{"compound": "YRh6Ge3Si", "space_group": "P-6m2", "method": "r2SCAN", "states at the Fermi level [per eV per atom]": 0.35}